First-principles data

formula	space group	system	method	remark	result
Zn3Au2PtHf3	P-62m, hexagonal	-	r2SCAN meta-GGA	-	R at λ = 450 nm 53 %; R at λ = 550 nm 55 %; R at λ = 633 nm 53 %; R at λ = 650 nm 53 %
FeCd2Ag	P4/mmm	+2% biaxial strain in the (001) plane	HSE06 hybrid DFT	doubtful; without LO-TO splitting	highest Γ-point phonon frequency 175 cm-1